Cr6Ge6Hf [Amm2] by r²SCAN -> d ln μ/d ln V of the magnetic moment μ 2.36, bulk modulus B 88.4 GPa
CrMo4 [I4/m] by r²SCAN -> d ln μ/d ln V of the magnetic moment μ 6.45, bulk modulus B 224 GPa
manganese aluminum boride (Mn2AlB2) [P4/mbm] by r²SCAN -> d ln μ/d ln V of the magnetic moment μ 3.34, bulk modulus B 241 GPa
Co21B6Sb2 [Fm-3m] by r²SCAN -> d ln μ/d ln V of the magnetic moment μ 2.25, bulk modulus B 209 GPa